Simulation summary

Formula; Theory; Remark; Result
1L PdSe₂ contacted by W(110); r2SCAN+rVV10; the sheet didn't stay whole; "unrelaxed work of separation 4.956 J/m²; spacing 2.04 Å; work function of the contact 5.034 eV; change of vacuum level on adding the sheet 0.302 eV"
monolayer SnS2 on Ru(10-11); r2SCAN+rVV10; the sheet didn't stay whole; "unrelaxed work of separation 7.332 J/m²; spacing 1.472 Å; work function of the contact 5.062 eV; change of vacuum level on adding the sheet 0.817 eV"
monolayer antimonene on 1T-TaS2; r2SCAN+rVV10; -; "unrelaxed work of separation 0.280 J/m²; spacing 3.31 Å; work function of the contact 5.19 eV; change of vacuum level on adding the sheet -0.442 eV"
1L PdS₂ contacted by Pt(111); r2SCAN+rVV10; the sheet didn't stay whole; "unrelaxed work of separation 1.67 J/m²; spacing 2.17 Å; work function of the contact 5.84 eV; change of vacuum level on adding the sheet -0.801 eV"
1L InSe contacted by Tl(101̄0); r2SCAN+rVV10; -; "unrelaxed work of separation 0.365 J/m²; spacing 2.866 Å; work function of the contact 3.677 eV; change of vacuum level on adding the sheet 0.525 eV"
1L MoTe₂ contacted by Cu(110); r2SCAN+rVV10; -; "unrelaxed work of separation 1.03 J/m²; spacing 2.42 Å; work function of the contact 4.47 eV; change of vacuum level on adding the sheet -0.302 eV"
monolayer h-BN on Rh(100); r2SCAN+rVV10; -; "unrelaxed work of separation 0.620 J/m²; spacing 2.891 Å; work function of the contact 5.208 eV; change of vacuum level on adding the sheet -1.287 eV"
1L ZrS₃ contacted by Cu(100); r2SCAN+rVV10; the sheet didn't stay whole; "unrelaxed work of separation 2.197 J/m²; spacing 2.136 Å; work function of the contact 4.651 eV; change of vacuum level on adding the sheet 0.340 eV"
1L PtSe₂ contacted by Pb(110); r2SCAN+rVV10; -; "unrelaxed work of separation 0.528 J/m²; spacing 2.82 Å; work function of the contact 3.75 eV"
1L ZrNCl contacted by Zr(0001); r2SCAN+rVV10; the sheet didn't stay whole; "unrelaxed work of separation 1.30 J/m²; spacing 2.48 Å; work function of the contact 4.39 eV; change of vacuum level on adding the sheet 0.00464 eV"
monolayer Bi2Se3 on In(001); r2SCAN+rVV10; -; "unrelaxed work of separation 0.443 J/m²; spacing 2.986 Å; work function of the contact 4.035 eV; change of vacuum level on adding the sheet 0.553 eV"
monolayer ZrS2 on RuO2(110); r2SCAN+rVV10; -; "unrelaxed work of separation 0.329 J/m²; spacing 2.41 Å; work function of the contact 5.52 eV; change of vacuum level on adding the sheet 0.0794 eV"
1L phosphorene contacted by TiN(100); r2SCAN+rVV10; -; "unrelaxed work of separation 0.971 J/m²; spacing 2.89 Å; work function of the contact 2.85 eV; change of vacuum level on adding the sheet 1.40 eV"
1L arsenene contacted by Zn(0001); r2SCAN+rVV10; -; "unrelaxed work of separation 0.504 J/m²; spacing 3.006 Å; work function of the contact 4.324 eV"
1L BiOBr contacted by 1T-TaS₂; r2SCAN+rVV10; -; "unrelaxed work of separation 0.233 J/m²; spacing 3.306 Å; work function of the contact 5.203 eV"
monolayer MoSSe (S side down) on 1T-TaS2; r2SCAN+rVV10; -; "unrelaxed work of separation 0.311 J/m²; spacing 3.228 Å; work function of the contact 5.187 eV"